Simulation summary

* CrAlSi [Fdd2]: r2SCAN meta-GGA interband ε2 (3 eV) 13, interband ε2 (5 eV) 24
* Sr2CuAu4Al3 [P-4m2]: r2SCAN meta-GGA interband ε2 (3 eV) 6.0, interband ε2 (5 eV) 5.3
* Sn4SbP2 [R-3m]: r2SCAN+rVV10 interband ε2 (0.5 eV) 55, interband ε2 (0.75 eV) 39, interband ε2 (1 eV) 66, interband ε2 (1.25 eV) 85, interband ε2 (1.5 eV) 88, interband ε2 (2 eV) 38
* ThIr5 [P6/mmm]: r2SCAN meta-GGA interband ε2 (0.5 eV) 133, interband ε2 (0.75 eV) 74, interband ε2 (1 eV) 60, interband ε2 (1.25 eV) 56, interband ε2 (1.5 eV) 43, interband ε2 (2 eV) 20